{"formula": "La6YAg5", "sg": "Cmmm", "xc": "r2SCAN", "per-atom electron population of the occupied Ag(4d) states": 9.7, "centroid of the occupied Ag 4d PDOS (E_F = 0) [eV]": -4.99}
{"formula": "Ba2Cu3ZnF14", "sg": "C2/c", "xc": "r2SCAN", "per-atom electron population of the occupied F(2p) states": 5.7, "occupied F 2p band centre relative to the VBM [eV]": -3.59}
{"formula": "Ba3Cu2Ga2", "sg": "C2/m", "xc": "r2SCAN", "per-atom electron population of the occupied Ba(5p) states": 6.0, "centroid of the occupied Ba 5p PDOS (E_F = 0) [eV]": -13.93, "per-atom electron population of the occupied Cu(3d) states": 9.8, "centroid of the occupied Cu 3d PDOS (E_F = 0) [eV]": -2.71, "per-atom electron population of the occupied Ga(4s) states": 1.5, "centroid of the occupied Ga 4s PDOS (E_F = 0) [eV]": -5.83}
{"formula": "Sr2Cu4AsP3", "sg": "P-4m2", "xc": "r2SCAN", "per-atom electron population of the occupied Cu(3d) states": 9.7, "centroid of the occupied Cu 3d PDOS (E_F = 0) [eV]": -3.23, "per-atom electron population of the occupied As(4s) states": 1.8, "centroid of the occupied As 4s PDOS (E_F = 0) [eV]": -11.21, "per-atom electron population of the occupied As(4p) states": 3.9, "centroid of the occupied As 4p PDOS (E_F = 0) [eV]": -3.81}
{"formula": "C6H7BrO4", "sg": "P21", "xc": "r²SCAN+rVV10", "per-atom electron population of the occupied C(2p) states": 2.5, "occupied C 2p band centre relative to the VBM [eV]": -4.78, "per-atom electron population of the occupied H(1s) states": 0.7, "occupied H 1s band centre relative to the VBM [eV]": -4.48, "per-atom electron population of the occupied O(2p) states": 4.5, "occupied O 2p band centre relative to the VBM [eV]": -3.51}
{"formula": "TaRh2Zn", "sg": "I4/mmm", "xc": "r2SCAN", "per-atom electron population of the occupied Ta(5d) states": 3.9, "centroid of the occupied Ta 5d PDOS (E_F = 0) [eV]": -3.40, "per-atom electron population of the occupied Rh(4d) states": 8.4, "centroid of the occupied Rh 4d PDOS (E_F = 0) [eV]": -3.20, "per-atom electron population of the occupied Zn(3d) states": 9.9, "centroid of the occupied Zn 3d PDOS (E_F = 0) [eV]": -7.48}
{"formula": "MgNb4VO12", "sg": "P1", "xc": "r²SCAN+U", "per-atom electron population of the occupied Nb(4d) states": 2.5, "occupied Nb 4d band centre relative to the VBM [eV]": -6.11, "per-atom electron population of the occupied V(3d) states": 3.4, "occupied V 3d band centre relative to the VBM [eV]": -1.33, "per-atom electron population of the occupied O(2p) states": 4.9, "occupied O 2p band centre relative to the VBM [eV]": -4.84}
{"formula": "Ca12Ag6Sn", "sg": "Im-3", "xc": "r2SCAN", "per-atom electron population of the occupied Ag(4d) states": 9.9, "centroid of the occupied Ag 4d PDOS (E_F = 0) [eV]": -5.13, "per-atom electron population of the occupied Sn(5s) states": 1.8, "centroid of the occupied Sn 5s PDOS (E_F = 0) [eV]": -7.00, "per-atom electron population of the occupied Sn(5p) states": 4.5, "centroid of the occupied Sn 5p PDOS (E_F = 0) [eV]": -1.65}
{"formula": "CaMg2FeH8", "sg": "P-3m1", "xc": "r2SCAN", "per-atom electron population of the occupied Fe(3d) states": 7.3, "occupied Fe 3d band centre relative to the VBM [eV]": -0.85, "per-atom electron population of the occupied H(1s) states": 1.5, "occupied H 1s band centre relative to the VBM [eV]": -3.38}
{"formula": "La8GaSn2", "sg": "C2/m", "xc": "r2SCAN", "per-atom electron population of the occupied Ga(4p) states": 2.0, "centroid of the occupied Ga 4p PDOS (E_F = 0) [eV]": -1.41, "per-atom electron population of the occupied Sn(5s) states": 1.3, "centroid of the occupied Sn 5s PDOS (E_F = 0) [eV]": -7.21, "per-atom electron population of the occupied Sn(5p) states": 2.8, "centroid of the occupied Sn 5p PDOS (E_F = 0) [eV]": -1.99}
{"formula": "Mg2SnCl6", "sg": "P-31m", "xc": "r²SCAN+rVV10", "per-atom electron population of the occupied Sn(5s) states": 2.0, "occupied Sn 5s band centre relative to the VBM [eV]": -4.44, "per-atom electron population of the occupied Sn(5p) states": 1.2, "per-atom electron population of the occupied Cl(3p) states": 5.7, "occupied Cl 3p band centre relative to the VBM [eV]": -2.61}
{"formula": "CaCu3O(PO4)3", "sg": "P2_1/m", "xc": "r2SCAN", "per-atom electron population of the occupied Cu(3d) states": 8.9, "occupied Cu 3d band centre relative to the VBM [eV]": -3.51, "per-atom electron population of the occupied P(3p) states": 1.0, "occupied P 3p band centre relative to the VBM [eV]": -5.49, "per-atom electron population of the occupied O(2p) states": 5.0, "occupied O 2p band centre relative to the VBM [eV]": -3.33}
{"formula": "LiCe2NiS5", "sg": "Cmc2_1", "xc": "r2SCAN", "per-atom electron population of the occupied Ce(5d) states": 1.9, "per-atom electron population of the occupied Ce(4f) states": 1.1, "centroid of the occupied Ce 4f PDOS (E_F = 0) [eV]": -0.71, "per-atom electron population of the occupied Ni(3d) states": 8.4, "centroid of the occupied Ni 3d PDOS (E_F = 0) [eV]": -2.77, "per-atom electron population of the occupied S(3p) states": 4.7}
{"formula": "TlGaSiO4", "sg": "P6_3", "xc": "r2SCAN", "per-atom electron population of the occupied Tl(6s) states": 1.9, "occupied Tl 6s band centre relative to the VBM [eV]": -2.18, "per-atom electron population of the occupied Tl(6p) states": 0.4, "occupied Tl 6p band centre relative to the VBM [eV]": -2.22, "per-atom electron population of the occupied Ga(4s) states": 0.4, "occupied Ga 4s band centre relative to the VBM [eV]": -6.67}
{"formula": "PbTeS3", "sg": "Pnma", "xc": "r²SCAN+rVV10", "per-atom electron population of the occupied Pb(6s) states": 1.9, "occupied Pb 6s band centre relative to the VBM [eV]": -7.07, "per-atom electron population of the occupied Pb(6p) states": 1.5, "per-atom electron population of the occupied Te(5s) states": 1.9, "occupied Te 5s band centre relative to the VBM [eV]": -11.35, "per-atom electron population of the occupied Te(5p) states": 3.0}
{"formula": "Nb7Au", "sg": "P4/mmm", "xc": "r2SCAN", "per-atom electron population of the occupied Nb(4d) states": 4.2, "centroid of the occupied Nb 4d PDOS (E_F = 0) [eV]": -1.87, "per-atom electron population of the occupied Au(5d) states": 9.4, "centroid of the occupied Au 5d PDOS (E_F = 0) [eV]": -5.53}